Calculated properties

| Compound | Symmetry | Functional | Net magnetic moment [μB per formula unit] |
|---|---|---|---|
| rubidium magnesium aluminum fluoride RbMgAlF6 | #74 | r2SCAN | 0.00 |